DFT results

* ZnBa₂As₂ [C2/c, no. 15], Au_Zn center, 1-in-6 replacement: PBEsol ΔE_sub 0.78 eV
* niobium(IV) selenide [P6₃/mmc, no. 194], Br_Se center (site 2 of 2), 1-in-32 replacement: MS0 (remark: doubtful: it includes the strain energy of another functional's geometry) ΔE_sub -0.60 eV
* Zn₆Ni [Cmcm, no. 63], Cd_Zn center (next to 2 Ni and 7 Zn), 1-in-24 replacement: PBEsol ΔE_sub 0.17 eV
* Ru₂Si [Pnma, no. 62], Mn_Si center, 1-in-8 replacement: revTPSS (remark: doubtful: it includes the strain energy of another functional's geometry) ΔE_sub 1.48 eV
* MgCa₂O₃ [Immm, no. 71], P_O center (site 2 of 2), 1-in-15 replacement: r2SCAN ΔE_sub 7.05 eV
* Mg6ZnGa [Amm2], In substituting for Ga, 1 in 8: BLYP (remark: doubtful: it includes the strain energy of another functional's geometry) ΔE_sub 0.17 eV
* AlAuTa₂ [P4/mmm, no. 123], In_Al center, 1-in-8 replacement: MACE-MPA-0 (machine-learned potential) ΔE_sub 1.19 eV
* RhCa₂ [Fm3̄m, no. 225], Pb_Rh center, 1-in-16 replacement: HSE06 ΔE_sub -0.81 eV
* trizinc divanadate [Cmce, no. 64], Br_O center (4-fold site), 1-in-16 replacement: PBEsol ΔE_sub 3.59 eV
* M-fergusonite lutetium orthoniobate, Sr_Lu center, 1-in-4 replacement: WC (remark: doubtful: it includes the strain energy of another functional's geometry) ΔE_sub 4.02 eV
* Ga₃Au₄La₂Si [C222, no. 21], In_Au center (site 1 of 3), 1-in-12 replacement: PBEsol (remark: doubtful: it relaxed to a cell whose proportions differ from the given one's by over 8%) ΔE_sub 0.29 eV
* AsP, Pb substituting for As in a sheet, 1 in 16: r2SCAN+SOC (remark: doubtful: it includes the strain energy of another functional's geometry) ΔE_sub 1.24 eV
* NiPtIr₂La₆ [R3, no. 146], Pd_Pt center, 1-in-4 replacement: PBEsol ΔE_sub 0.71 eV
* chalcopyrite cadmium germanium diarsenide, Bi_Ge center, 1-in-10 replacement: WC (remark: doubtful: it includes the strain energy of another functional's geometry) ΔE_sub 1.14 eV
* CdCu₂SiS₄ [Pmn2₁, no. 31], vanadium substituting for Cd, 1-in-4 replacement: r2SCAN+D3(BJ)-ATM (remark: doubtful: it includes the strain energy of another functional's geometry) ΔE_sub 0.03 eV
* Pd₅V₃ [Cmmm, no. 65], Ti_V center (next to 8 Pd and 4 V), 1-in-12 replacement: PET-OMat-S (machine-learned potential) ΔE_sub -0.68 eV
* Ti₂NbHfO₈ [Pmm2, no. 25], P_O center (site 8 of 8), 1-in-16 replacement: BEEF-vdW (remark: doubtful: it includes the strain energy of another functional's geometry) ΔE_sub 5.70 eV
* V₂TaGe₆ [C222, no. 21], Hf_V center, 1-in-8 replacement: r2SCAN+rVV10 ΔE_sub -0.77 eV
* stannite copper zinc tin sulphide, Ca_Sn center, 1-in-4 replacement: LDA (remark: doubtful: it includes the strain energy of another functional's geometry) ΔE_sub -1.59 eV
* protactinium diphosphide [P4/nmm, no. 129], W_Pa center, 1-in-8 replacement: HSE06 (remark: doubtful: it includes the strain energy of another functional's geometry) ΔE_sub 4.33 eV
* 2H-tantalum(IV) selenide [P6₃/mmc, no. 194], Sc_Ta center, 1-in-8 replacement: LDA (remark: doubtful: it includes the strain energy of another functional's geometry) ΔE_sub -0.69 eV
* WMo3S4Te4 [P-6m2], Bi substituting for S (next to 3 Mo), 1 in 16: rVV10 ΔE_sub 2.01 eV
* ordered La₃SnTe₁.₅S₀.₅ [P1̄, no. 2], K_La center (next to 2 S, 1 Sn and 3 Te), 1-in-18 replacement: HSE06 (remark: doubtful: it includes the strain energy of another functional's geometry) ΔE_sub 1.20 eV
* γ′-Ni3Al [Pm-3m], Au substituting for Ni, 1 in 24: MACE-MPA-0 (machine-learned potential) ΔE_sub 0.43 eV
* In₇NP₆ [Cm, no. 8], Si_In center (site 3 of 7), 1-in-21 replacement: HSE06 (remark: doubtful) ΔE_sub 0.72 eV
* Sr2NbN3 [C2/c], P substituting for N (site 3 of 4), 1 in 12: r2SCAN+D3(BJ) ΔE_sub 0.69 eV